Computed values

Formula, Symmetry, Case, Theory, Result
YNi4In6, P-6m2, spin-orbit: if heavy, r²SCAN with the coupling to phonons, Sommerfeld constant from r2SCAN with any spin-orbit coupling correction included 20.30 mJ/(mol K²)
Ti2V3C5, R-3m, -, r²SCAN with the coupling to phonons, Sommerfeld constant from r2SCAN with any spin-orbit coupling correction included 15.18 mJ/(mol K²)
ZrSiTe, #129, -, "Eliashberg theory (on r²SCAN's linear response, with PBEsol's spin-orbit correction)", "Sommerfeld constant from r2SCAN with any spin-orbit coupling correction included 1.91 mJ/(mol K²); anisotropic Eliashberg Tc (r2SCAN, with any spin-orbit correction) 0.0 K; r2SCAN electron-phonon coupling constant λ including any spin-orbit correction 0.20; Tc from the isotropic Eliashberg equations using r2SCAN with any SOC correction applied 0.0 K; λep⟨(ħω)²⟩ 159 meV²; α²F-weighted log-average phonon energy from r2SCAN, including any correction for SOC 22.6 meV"
LuRu2Si2, I4/mmm, -, "Eliashberg theory (on r²SCAN's linear response, with PBEsol's spin-orbit correction)", "Sommerfeld constant from r2SCAN with any spin-orbit coupling correction included 6.45 mJ/(mol K²); anisotropic Eliashberg Tc (r2SCAN, with any spin-orbit correction) 0.0 K; λe-ph 0.31; Tc from the isotropic Eliashberg equations using r2SCAN with any SOC correction applied 0.0 K; product λ⟨ω²⟩ of EPC constant and mean square phonon frequency in r2SCAN, with any SOC correction 211 meV²; ωln 18.4 meV"
SnZr3C, #63, -, "Eliashberg theory (on r²SCAN's linear response, with PBEsol's spin-orbit correction)", "Sommerfeld constant from r2SCAN with any spin-orbit coupling correction included 7.27 mJ/(mol K²); anisotropic Eliashberg Tc (r2SCAN, with any spin-orbit correction) 0.0 K; λe-ph 0.34; superconducting critical temperature Tc from the isotropic Eliashberg equations 0.0 K; product λ⟨ω²⟩ of EPC constant and mean square phonon frequency in r2SCAN, with any SOC correction 258 meV²; α²F-weighted log-average phonon energy from r2SCAN, including any correction for SOC 19.3 meV"